Calculated properties

compound & space group & case & functional & remark & computed bandgap energy [eV] \\
\hline
Y(TeO$_3$)F & #11 & - & HSE & - & 4.5 \\
Ru$_2$CoSi & #216 & - & PBEsol+DMFT & - & 0.0 \\
Sc$_2$PtSe & #63 & - & r²SCAN & - & 0.0 \\
CuMoTeO$_6$ & #18 & - & HSE & - & 3.5 \\
RbMnSbI$_6$ & #149 & - & HSE & - & 3.1 \\
β-Ge$_3$N$_4$ & - & P = 10 GPa & GGA-PBEsol & - & 2.6 \\
AgAl$_5$ & #164 & - & HSE & - & 0.0 \\
RbNa$_2$Sc$_3$S$_6$ & #8 & in the RbNa$_2$Sc$_3$Se$_6$ lattice & HSE12 & doubtful: a control may not isolate what it is meant to, or may not be quite as described & 3.6 \\